Calculated properties

- a-ZrO (atomic ratio Zr:O = 33.3:66.7), substitutional selenium impurity at the oxygen site, average over sites: HSE06 (remark: this method missed its lab check; a learned potential made the glass) vertical charge transition level above the VBM, charge +2 to +1 4.77 eV, Ec − E_vert(+2→+1) 0.43 eV, vertical charge transition level above the VBM, charge +1 to +2 0.66 eV, Ec − E_vert(+1→+2) 4.55 eV, vertical charge transition level above the VBM, charge +1 to 0 3.30 eV, Ec − E_vert(+1→0) 1.91 eV